Computed values

[DFT-r2SCAN] Al5Co4NbTi2 (Pm): unit cell volume = 162.2 Å³, number of atoms in the cell = 12, volume per atom = 13.52 Å³
[vdW-DF-cx] beta-PtO2: cell volume V = 64.03 Å³, number of formula units Z = 2
[DFT-r2SCAN] Ir3Nb (P6_3/mmc): cell volume (Z = 2) = 118.6 Å³
[rev-vdW-DF2] rock-salt EuO: unit-cell volume (8 atoms) = 126.2 Å³